DFT results

Task: estimate the GGA-PBEsol result for Co2TiSi2 in I4/mmm.
Answer: E_f -0.69 eV atom⁻¹

Q: What does r²SCAN give for CaAg2SnS4 in I-42m?
A: The powder d_eff is 12.7 pm/V, the d_max for E(2ω) ∥ E(ω) is 17.4 pm/V and the Miller's delta is 0.123 pm/V.

Task: estimate the r²SCAN result for ZrAuIn2 in P4/mmm.
Answer: ε″ (interband, 3 eV) 17 and ε″ (interband, 5 eV) 11

Task: estimate the r2SCAN+U result for Rb2Nb6VCl18 in R-3 (absolute temperature 600 K).
Answer: median MFP of heat-carrying phonons 17 nm, median velocity of the phonons responsible for heat conduction 2.0 km s⁻¹ and τ_median of heat-conducting phonons 7.5 ps

Q: What does r²SCAN give for Fe2Sc3B2N3 in I4/mmm?
A: The E_f is -1.31 eV atom⁻¹.

Q: What does PET-MAD-S 1.6 (machine-learned potential) give for CdGeAsP in I2_12_12_1?
A: The E_f is -0.15 eV atom⁻¹.

Task: estimate the PBE+U result for sodalite-type Ca4Al6WO16 in I-43m.
Answer: K_0 82 GPa
In the lab, Ca4Al6WO16 (sodalite type) shows a bulk modulus of 59 GPa.

Q: What does r²SCAN give for CaAgGa in Pnma?
A: The resistivity × MFP, worst axis is 25.7 ×10⁻¹⁶ Ω m².

Q: What does G0W0 from r2SCAN (with r2SCAN's spin-orbit coupling added) give for Ba2HfS4 in I4/mmm?
A: The theoretical G0W0+SOC direct band gap is 2.25 eV and the smallest vertical gap minus band gap by single-shot GW including spin-orbit effects is 0.17 eV.

Task: estimate the r²SCAN result for Sc3Hf2TaN6 in C2/m.
Answer: N 2p PDOS per atom integrated over occupied states 4.2 and occupied N 2p band center relative to the Fermi level -5.24 eV

Q: What does r²SCAN give for FeNi2Al4 in R-3m (remark: With all its spins parallel, the crystal lies 59 meV per spin above this order in r2SCAN, which is far more than in the model. So its spins don't follow the model, and none of these values can be relied on)?
A: The mean Fe spin magnetic moment including the spin polarization it induces is 1.54 μB.

Q: What does r2SCAN + spin-orbit coupling give for AlSiTe in R-3m (remark: The undoped crystal's own electrons and holes change the coefficient by 10 μV/K or more up to 10¹⁸ per cm³ at 900 K, and the second set's often at heavier doping and lower temperature too. Those values hang on the gap, and on giving electrons and holes the same relaxation time. r2SCAN usually makes a gap too narrow. HSE06 gives these bands a gap of 1.44 eV)?
A: The S_a (undoped, 600 K) is -399 μV K⁻¹, the S_a (undoped, 900 K) is -359 μV K⁻¹, the Seebeck coefficient along c at zero doping and T = 600 K is 676 μV K⁻¹ and the Seebeck coefficient along c at zero doping and T = 900 K is 486 μV K⁻¹.

Q: What does r²SCAN give for BaSc2(P2O7)2 in P-1?
A: The Ba phonon band center is 75 cm-1, the Sc phonon band center is 293 cm-1, the P phonon band center is 646 cm-1 and the O phonon band center is 517 cm-1.

Task: estimate the HSE result for Zr5Li in P4/mmm.
Answer: c33 56.42 GPa, c44 47.14 GPa, polycrystalline Poisson's ratio ν (Hill average) 0.257, speed of sound (longitudinal, polycrystalline) 4.262 km s⁻¹, shear sound speed (polycrystalline) 2.439 km s⁻¹ and Debye temperature derived from elastic moduli 285.9 K

Task: estimate the GGA-PBEsol result for SnTiO3 in P2_1/m.
Answer: E_f -2.40 eV atom⁻¹

Task: estimate the r²SCAN result for Cr2Pt8P in P4/mmm.
Answer: g(E_F) 0.90 per eV per atom